{"formula": "HgZn3S4 (mercury zinc sulfide)", "sg": "Amm2", "xc": "vdW-DF3-opt1", "unit-cell volume [Å³]": 333.0, "number of formula units Z": 2}
{"formula": "Gd2O3 (gadolinium oxide)", "sg": "P-4m2", "xc": "AM05+U", "unit cell volume [Å³]": 81.03, "number of atoms in the cell": 5}
{"formula": "CrFeTe2 (chromium iron telluride)", "sg": "Imm2", "xc": "PBE", "unit cell volume (Z = 4) [Å³]": 337.8, "volume per atom [Å³]": 21.11}
{"formula": "Ca4GeMg4Si3", "sg": "I4mm", "xc": "r²SCAN", "cell volume [Å³]": 560.6, "number of formula units Z": 2}
{"formula": "GeHfPt2SiZr", "sg": "P21/m", "xc": "r2SCAN+D4", "volume of the conventional unit cell [Å³]": 197.5, "number of formula units Z": 2}
{"formula": "Sr3ZnON2", "sg": "P4/mmm", "xc": "r2SCAN+rVV10", "cell volume (Z = 1) [Å³]": 127.3}
{"formula": "intermetallic FeNiZnSn", "sg": "P4mm", "xc": "PBE", "cell volume V (Z = 1) [Å³]": 58.09}
{"formula": "Ti5W4Al", "sg": "P4/mmm", "xc": "HSE12", "cell volume [Å³]": 159.9, "number of formula units Z": 1, "volume per atom [Å³]": 15.99}
{"formula": "intermetallic MgCd8", "sg": "I4/mmm", "xc": "r²SCAN", "conventional cell volume (Z = 2) [Å³]": 386.7, "volume per atom [Å³]": 21.48}
{"formula": "MgZn3O4 (magnesium zinc oxide)", "sg": "Pm-3m", "xc": "PBEsol", "volume of the conventional unit cell [Å³]": 77.33, "number of atoms in the cell": 8}
{"formula": "SeOF2", "sg": "Pca21", "xc": "r2SCAN+D4", "cell volume [Å³]": 251.4, "number of atoms in the cell": 16}
{"formula": "HfNO3Rb2Sc", "sg": "Pmm2", "xc": "r2SCAN+rVV10", "unit cell volume (Z = 2) [Å³]": 238.4, "volume per atom [Å³]": 14.90}
{"formula": "MoSe2 (molybdenum diselenide)", "sg": "C2/m", "xc": "HSE06+D3", "volume of the unit cell (12 atoms) [Å³]": 229.8, "volume per atom [Å³]": 19.15}
{"formula": "BaBr4Mg2S4Sr3", "sg": "Amm2", "xc": "PBEsol", "volume of the unit cell (28 atoms) [Å³]": 751.1, "volume per atom [Å³]": 26.83}
{"formula": "intermetallic Sc2Ni3", "sg": "Cmce", "xc": "r²SCAN", "volume of the unit cell (Z = 4) [Å³]": 298.8}
{"formula": "Ta (tantalum)", "sg": "Im-3m", "xc": "RPBE", "unit cell volume (2 atoms) [Å³]": 37.20}